{"formula": "FePt6In", "sg": "#123", "xc": "r2SCAN meta-GGA", "cell volume (8 atoms) [Å³]": 123.8}
{"formula": "ordered Ga0.5Al1.5O3", "sg": "#146", "xc": "MACE-MPA-0 (machine-learned potential)", "unit cell volume (hexagonal axes) [Å³]": 270.9, "number of atoms in the cell": 30, "volume per atom [Å³]": 9.031}